First-principles data

NbSnSb (Fmmm, no. 69) by r²SCAN → unit-cell volume 530.9 Å³, number of atoms in the cell 24
YCu₃Ga₂ (Cmmm, no. 65) by PET-MAD-S 1.6 (machine-learned potential) → unit-cell volume 185.2 Å³, number of formula units Z 2, volume per atom 15.43 Å³
Pr₅Si₄ (P6/mmm, no. 191) by r²SCAN → unit-cell volume (18 atoms) 470.2 Å³
LaGa (Pm-3m) by r2SCAN+SOC → unit-cell volume (Z = 1) 53.70 Å³
tetragonal Mn₂B (I4/mcm, no. 140) by HSE → unit-cell volume 135.7 Å³, number of atoms in the cell 12
Pd₂BC₂ (I4/mmm, no. 139) by DFT-LDA → unit-cell volume (10 atoms) 99.57 Å³
Na2LiPuCl6 (R3) by r2SCAN+U → unit-cell volume (hexagonal axes) 760.8 Å³, number of atoms in the cell 30
Lu₂C₃N₆ (C2/m, no. 12) by HSE → unit-cell volume (Z = 2) 269.1 Å³, volume per atom 12.23 Å³
CsCo₂In₉ (P6/mmm, no. 191) by r²SCAN → unit-cell volume 288.4 Å³, number of atoms in the cell 12, volume per atom 24.03 Å³
SiSn (R3m) by GGA-PBEsol → unit-cell volume (hexagonal axes, 42 atoms) 1131 Å³
ordered In₀.₂₅Ga₀.₇₅N (Cm, no. 8) by HSE → unit-cell volume 197.4 Å³, number of atoms in the cell 16
Heusler MgNi₂Sb by r²SCAN → unit-cell volume 228.2 Å³, number of formula units Z 4
Na₅LiAs₂ (P-6m2, no. 187) by GGA-PBE → unit-cell volume 190.8 Å³, number of formula units Z 1
C₇H₇NO₃S (P-1, no. 2) by SevenNet-0+D3(BJ) (machine-learned potential) (remark: doubtful: it relaxed to a cell whose proportions differ from the given one's by over 8%) → unit-cell volume (38 atoms) 379.0 Å³, volume per atom 9.975 Å³
CaLaSbTe (R3m, no. 160) by PET-OMAD-S (machine-learned potential) → unit-cell volume (hexagonal axes, Z = 3) 395.2 Å³
Ca2ZrPt7P3 (I-4m2) by SG4 → unit-cell volume 438.9 Å³, number of atoms in the cell 26
VPd₂Zn (Fmmm, no. 69) by PET-OMat-S (machine-learned potential) → unit-cell volume 232.7 Å³, number of atoms in the cell 16
VBr₄ (Cmmm, no. 65) by r2SCAN+rVV10 → unit-cell volume (10 atoms) 277.1 Å³, volume per atom 27.71 Å³
HfNb2TiO8 (P2/m) by r²SCAN → unit-cell volume 140.5 Å³, number of formula units Z 1
Hf₅Mn₄Fe (P4/mmm, no. 123) by r²SCAN → unit-cell volume (Z = 1) 173.7 Å³, volume per atom 17.37 Å³
Ba₂InO₄ (I4/mmm, no. 139) by SevenNet-l3i5 (machine-learned potential) → unit-cell volume 250.6 Å³, number of formula units Z 2
Pb3FeNb2O9 (P-3m1) by r²SCAN → unit-cell volume 196.1 Å³, number of formula units Z 1
LaCuSn (F-43m, no. 216) by OFR2 → unit-cell volume (Z = 4) 295.6 Å³
TaIrAl (P-62m, no. 189) by SevenNet-0 (machine-learned potential) → unit-cell volume 142.4 Å³, number of atoms in the cell 9, volume per atom 15.82 Å³
TaW₄ (I4/m, no. 87) by HISS → unit-cell volume (Z = 2) 160.8 Å³
CuTlGeS₄ (I-4, no. 82) by GGA-PBEsol → unit-cell volume 313.7 Å³, number of formula units Z 2, volume per atom 22.40 Å³
Li₂CdTl (Fm-3m, no. 225) by r²SCAN → unit-cell volume (Z = 4) 304.0 Å³, volume per atom 19.00 Å³
FeSbO₄ (I4₁md, no. 109) by GAM → unit-cell volume (24 atoms) 273.9 Å³
Al₂GaP₃O₁₂ (C2, no. 5) by GGA-PBE → unit-cell volume (Z = 2) 492.6 Å³
CuMoO₃ (C2/c, no. 15) by r²SCAN → unit-cell volume (40 atoms) 616.8 Å³
CrCo₃ (Pmmm, no. 47) by MEAM (force field) → unit-cell volume 44.54 Å³, number of formula units Z 1
Sc₂Hf₂Zr (R-3m, no. 166) by r²SCAN → unit-cell volume (hexagonal axes, Z = 3) 351.3 Å³